- Ge3Hf3V2 (0001) surface (P63/mcm): r²SCAN (remark: on (0001), with the saddle 0.46 eV below the gas) NH3 dissociation barrier starting from the gas-phase molecule at the r2SCAN level 0.00 eV